DFT results

Formula, Space group, Functional, Result
Rb₂CuTaTe₄, Fddd, r2SCAN+rVV10, cell volume V 2309 Å³; number of formula units Z 8
LiZn₂ReN₄, Pmn2₁, DFT-PBE, cell volume V (Z = 2) 198.6 Å³
Pb₂Sn₂Te₃Se, Cm, DFT (r2SCAN), cell volume V (16 atoms) 517.0 Å³; volume per atom 32.31 Å³
Tl₃AgCr₄O₁₄, C2/c, r2SCAN+rVV10, cell volume V 1327 Å³; number of atoms in the cell 88
LiSc, P4/mmm, DFT-PBEsol, cell volume V (Z = 1) 42.66 Å³; volume per atom 21.33 Å³
CuAl2-type Ta₂Ni, -, vdW-DF-cx, cell volume V (Z = 4) 183.4 Å³
eitelite Na₂Mg(CO₃)₂, -, vdW-DF2, cell volume V (hexagonal axes) 359.4 Å³; number of formula units Z 3
C10H14BrN3O2, Cc, r2SCAN+rVV10, cell volume V 1150 Å³; number of formula units Z 4